First-principles data

At the DFT-PBEsol level, tetragonal Cs$_{2}$MoCl$_{4}$IBr (space group I4mm) shows a conventional cell volume of 575.5 Å³ and a number of formula units Z of 2.

At the DFT-r2SCAN level, monoclinic ordered Cs$_{0.5}$K$_{0.5}$NaTe$_{0.75}$Se$_{0.25}$ (space group Pm) shows a unit cell volume of 438.7 Å³ and a number of atoms in the cell of 12.

At the DFT (LDA) level, rhombohedral Pb$_{2}$SSe (space group R$\bar{3}$m) shows a cell volume (hexagonal axes) of 313.5 Å³ and a number of formula units Z of 3.

According to DFT-r2SCAN, tetragonal Pb$_{2}$HfO$_{4}$ (space group P4$_{2}$/mbc) has a cell volume of 505.4 Å³ and a number of atoms in the cell of 28.

According to r²SCAN+rVV10, rhombohedral gadolinium dichloride (space group R3m) has a volume of the unit cell (hexagonal axes, Z = 3) of 233.7 Å³ and a volume per atom of 25.97 Å³.

According to r²SCAN+rVV10, monoclinic Sr$_{2}$Ni$_{2}$Sn$_{2}$N (space group C2/m) has a unit cell volume of 295.8 Å³ and a number of formula units Z of 2.

At the r²SCAN+rVV10 level, orthorhombic NaW$_{3}$O$_{9}$ (space group Cmmm) shows a unit cell volume of 333.1 Å³ and a number of atoms in the cell of 26.

At the DFT-r2SCAN level, monoclinic ordered Ga$_{0.25}$Al$_{0.75}$P (space group Cm) shows a conventional cell volume of 326.9 Å³, a number of atoms in the cell of 16 and a volume per atom of 20.43 Å³.

According to optB86b-vdW, GeAs4Te7 (space group P-3m1) has a volume of the unit cell (12 atoms) of 332.2 Å³.

According to DFT-PBEsol, HfTi2MoC2N2 (space group P1) has a volume of the unit cell of 164.8 Å³, a number of formula units Z of 2 and a volume per atom of 10.30 Å³.

At the PET-OMat-S (machine-learned potential) level, orthorhombic YAuAg (space group Cmcm) shows a unit-cell volume (Z = 4) of 262.2 Å³.

According to SevenNet-l3i5 (machine-learned potential), RuGe2 (space group I4/mcm) has a unit cell volume (Z = 4) of 189.6 Å³ and a volume per atom of 15.80 Å³.

At the DFT-PBEsol level, tetragonal Co$_{2}$Pd$_{3}$Si$_{10}$ (space group I4/mmm) shows a volume of the unit cell (Z = 2) of 429.6 Å³.

At the DFT (LDA) level, simple cubic arsenic shows a conventional cell volume (1 atom) of 19.19 Å³.

According to DFT-PBEsol, BaLa2Ru6Sb6 (space group Fmmm) (remark: doubtful: it relaxed to a cell whose proportions differ from the given one's by over 8%) has a cell volume (60 atoms) of 1320 Å³ and a volume per atom of 21.99 Å³.

According to DFT-PBE, cubic zinc sulphate (space group F$\bar{4}$3m) has a cell volume V of 487.5 Å³ and a number of atoms in the cell of 24.

At the PET-OMAD-S (machine-learned potential) level, hexagonal PbSi (space group P6$_{3}$mc) shows a conventional cell volume (Z = 2) of 118.1 Å³ and a volume per atom of 29.52 Å³.

According to DFT-r2SCAN, orthorhombic ZnMnPt$_{2}$O$_{6}$ (space group Cmmm) has a unit-cell volume of 219.0 Å³ and a number of atoms in the cell of 20.

At the DFT-PBEsol level, rhombohedral RbHg$_{4}$P$_{3}$ (space group R$\bar{3}$m) shows a unit cell volume (hexagonal axes) of 610.4 Å³ and a number of formula units Z of 3.

According to LAK, cubic Zr$_{3}$TiS$_{8}$ (space group P$\bar{4}$3m) has a volume of the unit cell of 250.2 Å³ and a number of formula units Z of 1.

According to DFT-HSE06, Ca3Y3AsP2S3 (space group Cm) has a unit cell volume of 566.1 Å³ and a number of atoms in the cell of 24.

At the MACE-MPA-0 (machine-learned potential) level, Pt7Al (space group Fm-3m) shows a cell volume of 491.5 Å³, a number of atoms in the cell of 32 and a volume per atom of 15.36 Å³.

According to PET-OMat-S (machine-learned potential), rock-salt YTe (space group Fm-3m) has a cell volume (8 atoms) of 234.5 Å³ and a volume per atom of 29.32 Å³.

At the DFT-r2SCAN level, CsFe2Zn2As3 (space group P4mm) shows a unit cell volume (8 atoms) of 177.3 Å³.